Computed values

formula; space group; method; result
half-Heusler MgAuSn; -; DFT-r2SCAN; net moment per formula unit 0.00 μB
LuInF6; No. 225; DFT-r2SCAN; magnetic moment per formula unit 0.00 μB
InAsSe; No. 55; r2SCAN+rVV10; total magnetic moment per formula unit 0.00 μB
Cs2S2; No. 55; r2SCAN+rVV10; magnetic moment per formula unit 0.00 μB
HfTiGe2SbTe; P4/nmm; r2SCAN+rVV10; magnetic moment 0.00 μB per formula unit
BaSc21B24Sb6N6; P-62m; DFT-PBEsol; net magnetic moment 0.00 μB per formula unit
Hg3Sn; No. 221; DFT-PBEsol; total magnetic moment 0.00 μB/formula unit
K3GaO3; No. 12; DFT-r2SCAN; net magnetic moment per formula unit 0.00 μB